First-principles data

According to PET-OMat-S (machine-learned potential), CdS (R3m, no. 160) has a unit cell volume (hexagonal axes, 18 atoms) of 471.0 Å³. According to PBEsol, NaIn3P2Te2 (P-4m2, no. 115) has a unit cell volume (Z = 1) of 247.3 Å³. According to PBE, SmScO3 (Pnma) has a unit cell volume (Z = 4) of 258.6 Å³ and a volume per atom of 12.93 Å³. At the PET-MAD-S 1.6 (machine-learned potential) level, HgIn4P4S (R3m, no. 160) shows a unit cell volume (hexagonal axes, Z = 3) of 773.0 Å³. According to HSE06, YPdZn4 (R3m, no. 160) has a unit cell volume (hexagonal axes) of 306.7 Å³ and a number of formula units Z of 3. According to r²SCAN, ZrNbAl (P63/mmc) has a unit cell volume of 112.0 Å³, a number of formula units Z of 2 and a volume per atom of 18.67 Å³. At the SevenNet-l3i5 (machine-learned potential) level, FeCoPtNi (Pmmm, no. 47) shows a unit cell volume of 49.03 Å³, a number of formula units Z of 1 and a volume per atom of 12.26 Å³. At the r²SCAN level, Ti3Cr2Si3 (Cmcm, no. 63) shows a unit cell volume of 474.6 Å³, a number of atoms in the cell of 32 and a volume per atom of 14.83 Å³. According to r²SCAN, Ba6Zn6Ge6O23(O2) (P1, no. 1) has a unit cell volume of 670.4 Å³ and a number of atoms in the cell of 43. According to PBEsol, Zr2AgZn (P4/mmm, no. 123) has a unit cell volume of 73.81 Å³ and a number of atoms in the cell of 4. At the PET-OMat-S (machine-learned potential) level, SiGe (I-4m2, no. 119) shows a unit cell volume of 439.1 Å³ and a number of formula units Z of 10. According to GFN1-xTB (tight binding), ZrNb2WS8 (P3m1, no. 156) (remark: doubtful: it relaxed to a cell whose proportions differ from the given one's by over 8%) has a unit cell volume (12 atoms) of 215.0 Å³. At the r²SCAN level, La2S3 (R-3, no. 148) shows a unit cell volume (hexagonal axes) of 948.9 Å³ and a number of formula units Z of 6. According to r²SCAN, Ca3Pd4Si4 (Immm, no. 71) has a unit cell volume (Z = 2) of 424.6 Å³ and a volume per atom of 19.30 Å³. At the r²SCAN level, GdCo4P4 (P4/mmm, no. 123) shows a unit cell volume (Z = 1) of 132.9 Å³. At the PET-MAD-S 1.6 (machine-learned potential) level, SrCa3Te2S2 (Cmmm, no. 65) shows a unit cell volume of 464.6 Å³ and a number of formula units Z of 2.